MgCd2HgSe4 [Pmm2] was studied in r²SCAN, where its volume of the conventional unit cell equals 226.8 Å³ and its number of formula units Z equals 1. Within r²SCAN, Co8Ni23Ag [P4/mmm] is found to have a volume of the conventional unit cell (32 atoms) of 347.8 Å³. TaRe2Se4Te2 [P3m1] was studied in rev-vdW-DF2, where its volume of the conventional unit cell equals 211.8 Å³ and its number of atoms in the cell equals 9. Within PBEsol, Sn4GeSiC2 [Pm] is found to have a volume of the conventional unit cell of 176.9 Å³, a number of formula units Z of 1 and a volume per atom of 22.11 Å³.